We ran r2SCAN+rVV10 on Hg3Tl4S2 (mercury thallium sulfide) (C2/m, #12) and found that its imaginary part of the interband dielectric function at 3 eV is 20 and its imaginary part of the interband dielectric function at 5 eV is 5.3.